Crystal  Symmetry  System  experiment  Method  Remark  Result
Ir₂CoNiSi₂  P3m1  -  -  PET-OMat-S (machine-learned potential)  -  V/N 12.4 Å³ per atom
GeS  P21/m  -  GeS (orthorhombic, Pnma): formation enthalpy = -69 kJ/mol  r2SCAN+rVV10  -  formation enthalpy -0.26 eV/atom
BaSrRu2O6  P3m1  -  -  SevenNet-0 (machine-learned potential)  -  elastic stiffness coefficient c11 87.53 GPa; elastic stiffness coefficient c12 34.13 GPa; elastic stiffness coefficient c13 20.28 GPa; elastic stiffness coefficient c33 141.0 GPa; elastic stiffness coefficient c44 -8.01 GPa
Mn2AuCuN  P4/mmm  -  -  r2SCAN  -  magnetization M 0.00 μB per atom
TaWSi  P6̄2m  -  -  OFR2  -  V/N 15.1 Å³ per atom
Ag₃Cu  Pmmn  -  -  MACE-MPA-0 (machine-learned potential)  -  lowest ω_opt(Γ) (< 0 if imaginary) 63.66 cm^-1
Li₃NbSe₃Te  R3m  -  -  PBEsol  -  lowest ω_opt(Γ) (< 0 if imaginary) 40.07 cm^-1; mean clamped-ion dielectric constant 3.889; zero-frequency electronic refractive index (directional average) 1.972; ne − no 0.071
Pd₅Se (010)  C2/m  terminated by Pd₅Se over Pd₅Se  -  r2SCAN  -  Δz of surface Se (positive away from the slab center) 0.04 angstrom
NbZn2In  P4/mmm  -  -  PET-MAD-S 1.6 (machine-learned potential)  -  lowest ω_opt(Γ) (< 0 if imaginary) 119.0 cm^-1
SrPtCu  Imma  -  -  r2SCAN  -  modulus of elasticity in shear 37.8 GPa; modulus of elasticity 100 GPa; Poisson's ratio ν 0.32; mass density 10 g/cc; bulk modulus (K) 94.9 GPa; universal anisotropy factor AU 0.32
C₁₁H₁₁ClO₃  P2₁  -  -  r2SCAN+rVV10  -  formation enthalpy -0.21 eV/atom
Zr₃GaC₂  P6₃/mmc  temperature: 1600  -  PET-MAD corrected by r2SCAN, by classical dynamics  -  mean linear thermal expansion coefficient from 300 to 1600 K by molecular dynamics with a DFT-corrected potential 8.6 ×10⁻⁶ K⁻¹
Cs₃La₂DyS₆  C2/m  -  -  HSE06  4f levels left out  computed VBM–CBM gap 3.22 eV
V₂Mn₃Ga₃  Immm  -  -  r2SCAN  -  plasma frequency 2.61 eV; root-mean-square Fermi velocity 3.51 ×10⁵ m/s; resistivity–mean free path product (ρλ) 27.3 ×10⁻¹⁶ Ω m²; ħω_p,min 1.00 eV; Drude plasma energy (maximum over directions) 3.27 eV; electrical resistivity times electron mean free path (ρ·λ) for transport along the best axis 18.2 ×10⁻¹⁶ Ω m²
amorphous O₀.₆₃₆₄La₀.₁₈₁₈Hf₀.₁₈₁₈  -  sulfur at the oxygen position (SO), ⟨…⟩ over sites  -  HSE06  this method missed its lab check; a learned potential made the glass; often inside a band  vertical charge transition level above the VBM, charge +1 to +2 -0.16 eV; vertical (Franck–Condon) +1 → +2 transition level below the CBM 5.49 eV
Ca₂Rh₃PdSb₄  P4̄m2  -  -  r2SCAN  -  Sb 5p electron count per atom (filled states) 3.6; DOS-weighted average of E − EF over occupied Sb 5p states -3.74 eV